First-principles data

Calculations on tetragonal Ti$_2$Rh$_9$Cu (#123) with r²SCAN yield an E_above_hull of 22 meV atom⁻¹, a cohesive energy of 5.62 eV atom⁻¹, a DOS(E$_F$) of 0.80 per eV per atom, a γ$_{bare}$ of 22.6 mJ/(mol K²) and a ρ$_{calc}$ of 10.94 g/cm³.

Calculations on tetragonal ScPt$_7$P$_2$ (#139) with r²SCAN yield an E_above_hull of 61 meV atom⁻¹, a cohesive energy of 5.78 eV atom⁻¹, a DOS(E$_F$) of 0.25 per eV per atom, a γ$_{bare}$ of 5.8 mJ/(mol K²), a ρ$_{calc}$ of 15.72 g/cm³ and a ΔH$_f$ (incl. SOC) of -0.685 eV atom⁻¹.

With PBEsol+DMFT, we obtain for MoOBr2I2 (C2/m) an electronic specific-heat coefficient γ of 4.884 mJ/(mol K²).

Calculations on monoclinic La$_5$Ti$_2$O$_{12}$ (#12) with r²SCAN yield an E_above_hull of 72 meV atom⁻¹, a cohesive energy of 6.84 eV atom⁻¹, a DOS(E$_F$) of 0.42 per eV per atom, a γ$_{bare}$ of 18.8 mJ/(mol K²) and a ρ$_{calc}$ of 5.66 g/cm³.

With r2SCAN+rVV10, we obtain for C6H4LiNO3 (C2/c) a constant-volume heat capacity (Cv, 50 K) of 32 J/(mol K), a constant-volume heat capacity (Cv, 100 K) of 63 J/(mol K), a constant-volume heat capacity (Cv, 200 K) of 112 J/(mol K), a constant-volume heat capacity (Cv, 298 K) of 158 J/(mol K), a constant-volume heat capacity (Cv, 600 K) of 250 J/(mol K) and a constant-volume heat capacity (Cv, 1000 K) of 308 J/(mol K).

Calculations on orthorhombic NiSn$_4$ (#70) with r²SCAN yield an E_above_hull of 105 meV atom⁻¹, a cohesive energy of 3.52 eV atom⁻¹, a DOS(E$_F$) of 0.43 per eV per atom, a γ$_{bare}$ of 5.10 mJ/(mol K²), a ρ$_{calc}$ of 7.50 g/cm³ and a ΔH$_f$ (incl. SOC) of 0.024 eV atom⁻¹.

As measured, Nb3Si (P42/n) has a melting point of 1980 °C (Ti3P type, incongruent). Calculations on Ti3P-type Nb$_3$Si with PET-MAD, by thermodynamic integration yield a T$_m$ (universal MLIP) of 2281 K, a uMLIP-predicted latent heat of melting of 124.8 kJ/mol and a relative volume change upon melting from a universal machine-learning interatomic potential of 2.8 %.

Calculations on tetragonal HoTiGe (001) (#129) (film thickness 7.6 Å) with PBEsol+DMFT yield an electronic specific-heat coefficient γ of 8.145 mJ/(mol K²).